Calculated properties

1. Lu3MnPd8Sn4 [Pm-3m]: r²SCAN cell volume V (Z = 1) 288.0 Å³
2. La4P2Se3 [P-6m2]: GGA-PBE cell volume V 284.7 Å³, number of atoms in the cell 9
3. magnesium zirconate [R3c]: r²SCAN cell volume V (hexagonal axes, Z = 6) 344.7 Å³, volume per atom 11.49 Å³
4. NaCo2Al9 [P6/mmm]: r²SCAN cell volume V 204.1 Å³, number of formula units Z 1
5. BaMgCu2Al2 [P-3m1]: LDA cell volume V (6 atoms) 122.4 Å³
6. Mg5ZnO6 [C2/m]: SevenNet-0 (machine-learned potential) cell volume V 233.5 Å³, number of atoms in the cell 24
7. ordered YSBr0.5I0.5 [Pmm2]: r2SCAN+D3(BJ) cell volume V (6 atoms) 190.3 Å³
8. titanium [Fm-3m]: LDA cell volume V (4 atoms) 63.97 Å³
9. TiAl3-type Pd3In [I4/mmm]: vdW-DF-cx cell volume V 126.0 Å³, number of formula units Z 2
10. LuPt3B [Pm-3m]: GGA-PBE cell volume V 79.90 Å³, number of atoms in the cell 5
11. Ti2NbCu6 [P6/mmm]: mBEEF cell volume V (Z = 1) 117.6 Å³, volume per atom 13.07 Å³
12. B1 indium nitride: GGA-PBEsol cell volume V (Z = 4) 99.94 Å³
13. MnAgCu2 [R-3m]: r²SCAN cell volume V (hexagonal axes, 12 atoms) 166.8 Å³
14. LaZrAs2 [R-3m]: rMS-RPBEl cell volume V (hexagonal axes) 290.6 Å³, number of formula units Z 3
15. KLiZn3O4 [Cm]: r²SCAN cell volume V (Z = 2) 220.4 Å³
16. Ru2CoPt4Cu [P4/mmm]: PET-OMat-S (machine-learned potential) cell volume V 113.6 Å³, number of formula units Z 1, volume per atom 14.20 Å³
17. BaAg2SnSe4 [P2]: MACE-MPA-0 (machine-learned potential) cell volume V 454.9 Å³, number of atoms in the cell 16
18. Tl2LaBr5 [Cmcm]: r2SCAN+rVV10 cell volume V 1098 Å³, number of formula units Z 4
19. Ag7Sb [P4/mmm]: r2SCAN+rVV10 cell volume V 143.4 Å³, number of atoms in the cell 8
20. cubic perovskite calcium hafnate [Pm-3m]: r²SCAN cell volume V (Z = 1) 67.33 Å³
21. GeSi2 [P3m1]: GFN1-xTB (tight binding) cell volume V (6 atoms) 136.4 Å³
22. Ti2MoVN4 [P3m1]: MACE-MPA-0 (machine-learned potential) cell volume V 77.12 Å³, number of atoms in the cell 8
23. WPd2 [Immm]: EAM (force field) cell volume V (6 atoms) 96.53 Å³
24. Ba2TiPbO6 [Fm-3m]: MACE-MPA-0 (machine-learned potential) cell volume V 585.2 Å³, number of formula units Z 4
25. InSbTe3 [Cmc21]: rev-vdW-DF2 cell volume V 651.6 Å³, number of formula units Z 4
26. LuScTe2BrCl [Pmm2]: HSE06+D3 cell volume V 191.7 Å³, number of atoms in the cell 6, volume per atom 31.95 Å³
27. aluminum vanadate [Cmcm]: BLYP cell volume V (24 atoms) 277.1 Å³
28. Fe3Cu4Ga [P4/mmm]: GGA-PBEsol cell volume V 92.41 Å³, number of atoms in the cell 8
29. SrMg4Ge3 [P4/mmm]: TM (remark: doubtful: the cell isn't fully relaxed) cell volume V 176.7 Å³, number of formula units Z 1
30. Li2TiN2 [P-3m1]: LDA+U cell volume V 42.17 Å³, number of formula units Z 1
31. MgSe [P63mc]: PET-MAD-S 1.6 (machine-learned potential) cell volume V 527.8 Å³, number of formula units Z 10
32. rhenium ditelluride [P-1]: r2SCAN+D3(BJ) cell volume V (12 atoms) 309.5 Å³, volume per atom 25.79 Å³